{"compound": "amorphous LaAlO3", "system": "Cl on O's site, mean over sites", "method": "HSE06", "remark": "this method failed its lab check; a learned potential made the glass; only 2 of 6 sites gave a value", "effective Hubbard U in charge state 0 [eV]": -0.40}
{"compound": "melt-quenched amorphous La40O60", "system": "point defect Ti_i, mean over sites", "method": "HSE06", "remark": "this method failed its lab check; a learned potential made the glass; only 2 of 5 sites gave a value", "effective Hubbard U in charge state +2 [eV]": 0.73}